Computed values

[r2SCAN+rVV10 shifted to the HSE06 gap] Ge3Te2Se [Pmmn]: refractive index at 589 nm (along a) = 4.05, refractive index at 589 nm (along b) = 3.86, refractive index at 589 nm (along c) = 4.93
[DFT (r2SCAN)] Ti10Sn3Sb3 [P-62m], (11-22) surface: surface energy = 1.30 J/m2
[r2SCAN with spin–orbit coupling] Cs2LiPaSe4 [P2/m]: valence spin splitting = 0.00 meV, valence spin splitting coefficient α = 0.00 eV Å, conduction spin splitting = 0.00 meV, conduction spin splitting coefficient α = 0.00 eV Å
[DFT (r2SCAN)] Sr6Ag5Zn [Cmmm]: daylight through a 10 nm film = 46 %, width of hyperbolic range = 0.00 eV, mean interband ε2 from 800 to 2500 nm = 7.2
[DFT (r2SCAN)] tetragonal perovskite SrCrO3: Neel temperature = 233 K, mean field temperature = 366 K, magnon bandwidth = 150 meV, fastest magnon speed = 34 km/s [lab value: Néel temperature = 40 K (tetragonal perovskite, approximate; minority tetragonal phase)]
[r2SCAN+rVV10] Ba5Bi2OTe [P4/mmm]: shear modulus = 20.0 GPa, Young's modulus = 50.2 GPa, Poisson ratio = 0.26, density = 5.93 g/cm³, hydrostatic bulk modulus = 34.6 GPa, universal anisotropy index = 0.30
[DFT (r2SCAN)] Ag6MoF12 [R-3]: electrons per atom (filled shells, Ag 4d) = 9.8, band centre from the Fermi level (filled shells, Ag 4d) = -1.49 eV, electrons per atom (filled shells, Mo 4d) = 3.2, band centre from the Fermi level (filled shells, Mo 4d) = -5.95 eV, electrons per atom (filled shells, F 2p) = 5.6, band centre from the Fermi level (filled shells, F 2p) = -4.85 eV
[r2SCAN with HSE06 band edges] AgAuO2 [P21/c], Ni on Ag's site, in equilibrium with the phases into which the crystal would decompose: formation energy with Fermi level at valence band top (charge +1) = 1.39 eV, formation energy with Fermi level at valence band top (charge 0) = 2.36 eV, formation energy with Fermi level at valence band top (charge -1) = 4.45 eV
[HSE06 with spin–orbit coupling] ScSbSe3 [R3m], mobile electrons: Seebeck coefficient at 300 K (doping 1e+18 per cm³) = -415 μV/K, Seebeck coefficient at 300 K (doping 1e+19 per cm³) = -221 μV/K, Seebeck coefficient at 300 K (doping 1e+20 per cm³) = -81 μV/K, Seebeck coefficient at 300 K (doping 1e+21 per cm³) = -52 μV/K
[SCAN] LaAlSb2S6 [R3m]: electron effective mass = 0.38 m_e
[DFT (r2SCAN)] La2RhPt3Sb4 [P-4m2]: resistivity times mean free path along worst axis = 41.2 ×10⁻¹⁶ Ω m²
[r2SCAN+rVV10] Pm-3m ScPt3(110) on Im-3m W(110): work of separation = 5.26 J/m², shortest distance across = 2.55 Å, contact potential = -0.0185 eV
[DFT (r2SCAN)] NdNi4Si [Cmmm], (110) facet, outermost layer NdNi, subsurface Ni and, on the other side, outermost layer Ni, subsurface NiSi: mean surface energy = 1.79 J/m², mean tensile surface stress averaged over directions = 2.1 N/m
[r2SCAN with HSE06 band edges] film of Hf5Si3 on AlN(000-1) (remark: this method failed its lab check): electron barrier = 2.47 eV, hole barrier = 3.14 eV
[r2SCAN+rVV10] HgNpO2(TeO3)2 [C2/m]: sizes of spin moments (with spin-orbit coupling, Np) = 0.75 μB
[WC] CuHg2InS4 [Cm] (remark: doubtful: it includes the strain energy of another functional's geometry): formation energy = -0.34 eV/atom